Calculated properties

Task: estimate the r²SCAN result for the (101) Be2SnSiP4 surface (I-4, #82) (outermost layer Be, subsurface P and Sn, from the bulk band edges).
Answer: surface electron affinity (EA) 4.12 eV

Task: estimate the HSE06 result for ZrNi2Si2 (P4/nmm).
Answer: calculated VBM–CBM gap 0.00 eV